When the (101) surface of Sr3Sn5 in Cmcm is calculated with DFT (r2SCAN), the surface energy γ is 0.5 J/m2.

We ran DFT (r2SCAN) on the (100) surface of Nb6PtCu in Pm-3 and found that its surface energy γ is 2.5 J/m2.

When the (001) surface of PbBrF (lead bromide fluoride) in Pnma is calculated with DFT (r2SCAN), the surface energy γ is 0.2 J/m2.

We ran DFT (r2SCAN) on the (10-11) surface of GeSiB38As38 in P3 (remark: may be polar) and found that its surface energy γ is 1.7 J/m2.

We ran DFT (r2SCAN) on the (110) surface of Cs2NaYBr6 in I4/m and found that its surface energy γ is 0.2 J/m2.

When the (110) surface of half-Heusler MgNiSb (terminated by MgNiSb over MgNiSb) is calculated with DFT (r2SCAN), the surface energy γ is 1.1 J/m2.

We ran DFT (r2SCAN) on the (001) surface of YFe4Ge2 in P4_2/mnm (terminated by YFe4Ge2 over YFe4Ge2) and found that its surface energy γ is 1.6 J/m2.

When the (210) surface of ZrCoP in Pnma (ending in P over Zr) is calculated with DFT (r2SCAN), the surface energy γ is 1.9 J/m2.

We ran DFT (r2SCAN) on the (001) surface of Hf8N5 in P-4m2 and found that its surface energy γ is 1.7 J/m2.

When the (001) surface of HfAu3 in Pmmn is calculated with DFT (r2SCAN), the surface energy γ is 1.4 J/m2.

We ran r2SCAN+rVV10 on the (110) surface of TlNbI3Br2Cl in P1 (remark: may be polar) and found that its surface energy γ is 0.2 J/m2.

We ran DFT (r2SCAN) on the (100) surface of LiCr4N5 in I4/m and found that its surface energy γ is 1.6 J/m2.